Simulation summary

| crystal | symmetry | theory | conventional cell volume [Å³] | number of formula units Z |
|---|---|---|---|---|
| C4H10F4SnS2 | P21/c | r²SCAN+rVV10+SOC | 867.8 | 4 |